HSE06 with spin–orbit coupling gives free holes in CdGeAsP (#24) a (S²σ/τ)_max at T = 300 K subject to abs(S) ≥ 100 μV/K of 6.9 ×10¹⁰ W/(m K² s) and a (S²σ/τ)_max at T = 600 K subject to abs(S) ≥ 100 μV/K of 29 ×10¹⁰ W/(m K² s).